Calculated properties

When BeZn$_{4}$S$_{5}$ [I-4m2, tetragonal] is calculated with r2SCAN, the minimum beryllium–sulfur bond distance d$_{min}$ is 2.17 Å and the minimum zinc–sulfur bond distance d$_{min}$ is 2.32 Å. We ran r2SCAN+rVV10 with HSE06 band edges on a Ti$_{5}$Se$_{4}$(110) contact to KH(100) (remark: this method failed a lab check: a barrier's change between two metals on one substrate) and found that its Schottky barrier height for electrons is 1.73 eV and its Schottky barrier height for holes is 2.77 eV.